- Ba3SnO (space group P63/mmc): HSEsol net magnetic moment 0.00 μB per formula unit
- YCo(CN)6 (yttrium hexacyanocobaltate) (space group P63/mmc): r2SCAN meta-GGA net magnetic moment 0.00 μB per formula unit
- Mn4Fe3Sb3 (space group P-3m1): r²SCAN+rVV10 net magnetic moment 0.02 μB per formula unit
- SnHfRh2 (space group I4/mmm): r2SCAN meta-GGA net magnetic moment 0.00 μB per formula unit
- Ti4C3Sb2 (space group P63/mmc): r²SCAN+rVV10 net magnetic moment 0.00 μB per formula unit
- Co5Mo6Si2 (space group C2/m): r2SCAN meta-GGA net magnetic moment 0.00 μB per formula unit
- CrS2 (chromium disulfide) (space group I-42d): vdW-DF-cx net magnetic moment 2.00 μB per formula unit
- D03 triiron aluminide: DFT (PBEsol) net magnetic moment 5.82 μB per formula unit
- CsAsO3 (space group Pbcm): DFT (PBE) net magnetic moment 0.00 μB per formula unit
- TiLi2Rb2S4 (space group C222): HSE06 hybrid DFT net magnetic moment 0.00 μB per formula unit
- K3Ag2ZnF9 (space group C2/m): r2SCAN meta-GGA net magnetic moment 0.00 μB per formula unit
- P2TeSe2 (space group C2/m): r²SCAN+rVV10 net magnetic moment 0.00 μB per formula unit
- In2Te3 (indium(III) telluride) (space group P21): r²SCAN+rVV10 net magnetic moment 0.00 μB per formula unit
- In3AlNi2Co2 (space group I4mm): DFT (PBEsol) (remark: another spin order may be lower) net magnetic moment 1.36 μB per formula unit
- W2VTi (space group Immm): r2SCAN meta-GGA net magnetic moment 0.00 μB per formula unit
- Mn2AlB2 MAB phase (space group Cmmm): WC (remark: other calculations of this phase find no net moment) net magnetic moment 0.62 μB per formula unit
- antiperovskite CdNi3C: r2SCAN meta-GGA net magnetic moment 0.00 μB per formula unit
- CoCu2Ba2O2Se2 (space group I4/mmm): HSE06 hybrid DFT (remark: another spin order may be lower) net magnetic moment 3.00 μB per formula unit
- Ba3P14 (space group P-1): r²SCAN+rVV10 net magnetic moment 0.00 μB per formula unit
- CrF3 (chromium(III) fluoride) (space group Imma): HSE06 hybrid DFT net magnetic moment 0.00 μB per formula unit
- Cu2Ni3Co (space group P-3m1): DFT (PBEsol) net magnetic moment 3.30 μB per formula unit
- Y6C2O2N (space group C2/m): r2SCAN meta-GGA net magnetic moment 0.00 μB per formula unit
- Bi2Pb2Po2S3 (space group P-3m1): r²SCAN+rVV10 net magnetic moment 0.00 μB per formula unit
- VNaRbTe3 (space group Cmcm): r²SCAN+rVV10 net magnetic moment 0.00 μB per formula unit